{"formula": "Au3 Mg2 Ti1", "sg": "P4/mmm, #123", "xc": "MACE-MPA-0 (machine-learned potential)", "unit-cell volume [Å³]": 106.8, "number of atoms in the cell": 6, "volume per atom [Å³]": 17.80}
{"formula": "Mn3OF8", "sg": "P-1", "xc": "r2SCAN+U", "unit-cell volume (Z = 2) [Å³]": 283.7}
{"formula": "Al2 Ga3 Sb5", "sg": "R3m, #160", "xc": "SevenNet-0 (machine-learned potential)", "unit-cell volume (hexagonal axes) [Å³]": 904.7, "number of formula units Z": 3}
{"formula": "Nd1 O6 Ru1 Sr2", "sg": "P21/c, #14", "xc": "r²SCAN", "unit-cell volume (Z = 2) [Å³]": 287.8, "volume per atom [Å³]": 14.39}
{"formula": "Bi1 K2 La1 Te4", "sg": "P2/m, #10", "xc": "r2SCAN+rVV10", "unit-cell volume [Å³]": 299.6, "number of formula units Z": 1}
{"formula": "Co1 Cu1 In8 Ni2", "sg": "P422, #89", "xc": "optPBE-vdW", "unit-cell volume [Å³]": 235.4, "number of formula units Z": 1, "volume per atom [Å³]": 19.62}
{"formula": "CoRh", "sg": "P4/mmm", "xc": "RPBE", "unit-cell volume (Z = 3) [Å³]": 77.36, "volume per atom [Å³]": 12.89}
{"formula": "CaCrIrGe2", "sg": "I-4m2", "xc": "r²SCAN", "unit-cell volume [Å³]": 181.0, "number of formula units Z": 2}
{"formula": "tetragonal SRO", "sg": "I4/mcm, #140", "xc": "LDA", "unit-cell volume (Z = 4) [Å³]": 231.4}
{"formula": "HfS2 (hafnium disulfide)", "sg": "R-3m, #166", "xc": "rev-vdW-DF2", "unit-cell volume (hexagonal axes, 9 atoms) [Å³]": 204.1, "volume per atom [Å³]": 22.68}
{"formula": "B1 Bi1 Cr1 P1 Te6", "sg": "P1, #1", "xc": "r²SCAN", "unit-cell volume [Å³]": 306.9, "number of atoms in the cell": 10}
{"formula": "Na3HgF6", "sg": "R3", "xc": "BLYP", "unit-cell volume (hexagonal axes) [Å³]": 455.9, "number of atoms in the cell": 30, "volume per atom [Å³]": 15.20}
{"formula": "At1 H2 Li3", "sg": "I4/mmm, #139", "xc": "PBEsol", "unit-cell volume [Å³]": 175.6, "number of atoms in the cell": 12, "volume per atom [Å³]": 14.64}
{"formula": "Ga1 Ti2", "sg": "P63/mmc, #194", "xc": "r²SCAN", "unit-cell volume (6 atoms) [Å³]": 97.20}
{"formula": "Ga1 Rh1 Zn2", "sg": "P63/mmc, #194", "xc": "PET-MAD-S 1.6 (machine-learned potential)", "unit-cell volume [Å³]": 120.7, "number of atoms in the cell": 8, "volume per atom [Å³]": 15.09}
{"formula": "Bi2 Hf1 Ni1 O6", "sg": "R3, #146", "xc": "PBEsol+U", "unit-cell volume (hexagonal axes) [Å³]": 392.9, "number of atoms in the cell": 30}
{"formula": "Na3Ca2PdO6", "sg": "C2/m", "xc": "r²SCAN", "unit-cell volume (24 atoms) [Å³]": 300.7}
{"formula": "GaNbO4 (gallium niobate)", "sg": "P21212, #18", "xc": "LDA", "unit-cell volume [Å³]": 127.2, "number of formula units Z": 2, "volume per atom [Å³]": 10.60}
{"formula": "Hf2RhIrAs2", "sg": "Pm", "xc": "r²SCAN", "unit-cell volume [Å³]": 447.6, "number of formula units Z": 4}
{"formula": "Ge1 Ru2 Sc1 Si1", "sg": "I4mm, #107", "xc": "SevenNet-0 (machine-learned potential)", "unit-cell volume [Å³]": 166.8, "number of atoms in the cell": 10}
{"formula": "Cu3 In1 Se4 Ti1", "sg": "P-43m, #215", "xc": "LDA", "unit-cell volume (Z = 1) [Å³]": 205.1, "volume per atom [Å³]": 22.78}
{"formula": "BN (boron nitride)", "sg": "Fmm2, #42", "xc": "LDA", "unit-cell volume [Å³]": 69.87, "number of atoms in the cell": 8}
{"formula": "As3 Sn4", "sg": "R-3m, #166", "xc": "revPBE+D3", "unit-cell volume (hexagonal axes) [Å³]": 510.1, "number of atoms in the cell": 21}
{"formula": "tetragonal triuranium silicide", "xc": "r²SCAN", "unit-cell volume [Å³]": 302.8, "number of atoms in the cell": 16, "volume per atom [Å³]": 18.93}
{"formula": "HfTi2Ru2NiGa2Al", "sg": "Amm2", "xc": "r²SCAN", "unit-cell volume (Z = 2) [Å³]": 271.5, "volume per atom [Å³]": 15.09}
{"formula": "Cu1 Pd6 Zn2", "sg": "P42/mnm, #136", "xc": "r²SCAN", "unit-cell volume [Å³]": 254.5, "number of formula units Z": 2}
{"formula": "Ca2 P2 Sr1", "sg": "P-3m1, #164", "xc": "HSE06", "unit-cell volume [Å³]": 143.2, "number of formula units Z": 1}
{"formula": "Be1 Cl4 Cu1 K1", "sg": "I-4, #82", "xc": "r²SCAN", "unit-cell volume (14 atoms) [Å³]": 338.5, "volume per atom [Å³]": 24.18}
{"formula": "MgIn2Se4 (magnesium indium selenide)", "sg": "I422, #97", "xc": "WC", "unit-cell volume (14 atoms) [Å³]": 354.7}
{"formula": "Li2BaAs2", "sg": "I4/mmm", "xc": "PBEsol", "unit-cell volume [Å³]": 212.8, "number of formula units Z": 2, "volume per atom [Å³]": 21.28}
{"formula": "Cu1 Hg2 In1 S4", "sg": "Pmn21, #31", "xc": "r²SCAN", "unit-cell volume [Å³]": 375.4, "number of formula units Z": 2}
{"formula": "FeAs2 (iron diarsenide)", "sg": "Pnnm, #58", "xc": "PBE", "unit-cell volume [Å³]": 91.78, "number of atoms in the cell": 6}